hexagonal BaPd3Sn2 (P6mm, #183)
functional: r²SCAN
Ba 5p orbital occupancy per atom: 6.0
centroid of the occupied Ba 5p PDOS (EF = 0): -14.19 eV
Pd 4d orbital occupancy per atom: 9.4
centroid of the occupied Pd 4d PDOS (EF = 0): -3.40 eV
Sn 5s orbital occupancy per atom: 1.4
centroid of the occupied Sn 5s PDOS (EF = 0): -8.15 eV

tetragonal CuMnIn2Te4 (I-42m, #121)
functional: r²SCAN+rVV10
In 5p orbital occupancy per atom: 1.6
Te 5s orbital occupancy per atom: 1.7
centroid of the occupied Te 5s PDOS (EF = 0): -12.44 eV
Te 5p orbital occupancy per atom: 4.5
centroid of the occupied Te 5p PDOS (EF = 0): -4.00 eV

orthorhombic Co5Ir (Amm2, #38)
functional: r²SCAN
Co 3d orbital occupancy per atom: 7.7
centroid of the occupied Co 3d PDOS (EF = 0): -2.70 eV
Ir 5d orbital occupancy per atom: 8.0
centroid of the occupied Ir 5d PDOS (EF = 0): -3.70 eV

tetragonal Cs2PbCrBr6 (I4/mmm, #139)
functional: r²SCAN+U+rVV10
Cs 5p orbital occupancy per atom: 6.0
mean energy of the filled cesium 5p states measured from the valence band edge: -8.90 eV
Pb 6s orbital occupancy per atom: 1.9
mean energy of the filled lead 6s states measured from the valence band edge: -8.22 eV
Pb 6p orbital occupancy per atom: 1.4
Cr 3d orbital occupancy per atom: 4.6

monoclinic La2EuGe2S8 (Cc, #9)
functional: r²SCAN+rVV10
Ge 4s orbital occupancy per atom: 1.1
mean energy of the filled germanium 4s states measured from the valence band edge: -11.84 eV
Ge 4p orbital occupancy per atom: 2.1
S 3p orbital occupancy per atom: 4.6
mean energy of the filled sulfur 3p states measured from the valence band edge: -4.20 eV

rhombohedral NiCo2PdTe6 (R3, #146)
functional: r²SCAN
Ni 3d orbital occupancy per atom: 8.8
centroid of the occupied Ni 3d PDOS (EF = 0): -2.39 eV
Co 3d orbital occupancy per atom: 7.9
centroid of the occupied Co 3d PDOS (EF = 0): -1.81 eV
Pd 4d orbital occupancy per atom: 9.2
centroid of the occupied Pd 4d PDOS (EF = 0): -3.75 eV

rhombohedral LaRhF6 (R-3, #148)
functional: r²SCAN
F 2p orbital occupancy per atom: 5.5
mean energy of the filled fluorine 2p states measured from the valence band edge: -4.15 eV

cubic BaPt4Bi12 (Im-3, #204)
functional: r²SCAN+rVV10
Bi 6p orbital occupancy per atom: 3.2
centroid of the occupied Bi 6p PDOS (EF = 0): -3.14 eV

orthorhombic Ac2NpO6 (Pnnm, #58)
functional: r²SCAN+U
Ac 6d orbital occupancy per atom: 1.0
mean energy of the filled actinium 6d states measured from the valence band edge: -2.15 eV
Ac 5f orbital occupancy per atom: 0.4
mean energy of the filled actinium 5f states measured from the valence band edge: -1.58 eV
Np 6d orbital occupancy per atom: 1.6
mean energy of the filled neptunium 6d states measured from the valence band edge: -2.89 eV

K6Na14ZnTl18 (Pm-3)
functional: r²SCAN
K 3p orbital occupancy per atom: 6.0
mean energy of the filled potassium 3p states measured from the valence band edge: -15.60 eV
Zn 3d orbital occupancy per atom: 10
mean energy of the filled zinc 3d states measured from the valence band edge: -7.38 eV
Tl 6s orbital occupancy per atom: 1.5
mean energy of the filled thallium 6s states measured from the valence band edge: -5.96 eV

tetragonal LaNiRhSnAs (P4/nmm, #129)
functional: r²SCAN
La 5d orbital occupancy per atom: 2.1
centroid of the occupied La 5d PDOS (EF = 0): -2.61 eV
La 4f orbital occupancy per atom: 0.2
centroid of the occupied La 4f PDOS (EF = 0): -1.77 eV
Ni 3d orbital occupancy per atom: 8.9
centroid of the occupied Ni 3d PDOS (EF = 0): -1.66 eV

C2H3BF4LiN (P21/c)
functional: r²SCAN+rVV10
B 2p orbital occupancy per atom: 0.8
mean energy of the filled boron 2p states measured from the valence band edge: -5.04 eV
C 2p orbital occupancy per atom: 3.0
mean energy of the filled carbon 2p states measured from the valence band edge: -2.91 eV
N 2p orbital occupancy per atom: 3.6
mean energy of the filled nitrogen 2p states measured from the valence band edge: -1.05 eV

MnNiRuSn (F-43m)
functional: r²SCAN
Sn 5s orbital occupancy per atom: 1.3
centroid of the occupied Sn 5s PDOS (EF = 0): -8.91 eV
Sn 5p orbital occupancy per atom: 3.0
centroid of the occupied Sn 5p PDOS (EF = 0): -4.38 eV

TaSb3O8 (P1)
functional: r²SCAN
O 2p orbital occupancy per atom: 5.0
mean energy of the filled oxygen 2p states measured from the valence band edge: -3.07 eV

hexagonal Zr2RhAl3 (P63/mmc, #194)
functional: r²SCAN
Zr 4d orbital occupancy per atom: 3.0
centroid of the occupied Zr 4d PDOS (EF = 0): -1.83 eV
Rh 4d orbital occupancy per atom: 8.4
centroid of the occupied Rh 4d PDOS (EF = 0): -2.86 eV
Al 3p orbital occupancy per atom: 2.3
centroid of the occupied Al 3p PDOS (EF = 0): -3.25 eV

K4MnNp3Te8 (R-3m)
functional: r²SCAN+rVV10
K 3p orbital occupancy per atom: 6.0
centroid of the occupied K 3p PDOS (EF = 0): -14.19 eV
Mn 3d orbital occupancy per atom: 5.3
centroid of the occupied Mn 3d PDOS (EF = 0): -3.37 eV
Np 6d orbital occupancy per atom: 2.1
Np 5f orbital occupancy per atom: 4.1